First-principles data

Calculations on a CuLaTe2(001) slab [P21/c] with r2SCAN+rVV10 yield a surface energy of 0.6 J/m².
With r2SCAN, we obtain for CsCuB2F8 [R-3] a nearest neighbours (B–F) of 1.40 Å, a nearest neighbours (Cu–F) of 2.26 Å and a nearest neighbours (Cs–F) of 3.06 Å.
Calculations on AgRhCa2N [P4/mmm] with r2SCAN+SOC yield a calculated band gap of 0.0 eV.
With r2SCAN, we obtain for AlZn2Pd4La [R-3m] a colour CIELAB (L*) of 81, a colour CIELAB (a*) of 6, a colour CIELAB (b*) of 10 and a colour CIELAB (C*) of 12.
With r2SCAN+rVV10 shifted to the HSE06 gap, we obtain for C14H10N4O4 [P-1] an onset of direct absorption at 1 per μm of 4.37 eV, a calculated onset above band gap of 0.24 eV, an onset of direct absorption at 10 per μm of 5.26 eV, a direct absorption at 589 nm of 0.00 per μm and an efficiency of an ideal solar cell 0.5 μm thick by direct absorption of 0.0 %.
Calculations on BaSrAu2Sn [Imm2] (Imm2 order with 47% unlike pairs) with PET-MAD-S 1.6 (machine-learned potential) yield a volume of 29 Å³ per atom.
With a learned potential, we obtain for Si0.45La0.36Ta0.19O1.915 glass a density of 4.938 g/cm³, a number density of 67.885 atoms/nm³ and a mean coordination of the cations of 5.521.
Calculations on ordered YGa2.5Al0.5 [I4/mmm] with r2SCAN yield a nearest neighbours (Ga–Al) of 2.99 Å, a nearest neighbours (Ga–Ga) of 2.99 Å and a nearest neighbours (Y–Ga) of 2.99 Å.